Calculated properties

At the DD-RSH-CAM level, PbGeTeO6 [P312] shows a calculated smallest valence-to-conduction band gap at the same k-point of 4.905 eV.
According to HSE, ReAcLi2N4 [Pmn21] has a calculated direct band gap of 3.60 eV, a calculated Eg^SOC of 3.49 eV and a calculated lowest direct energy gap with spin–orbit effects of 3.59 eV.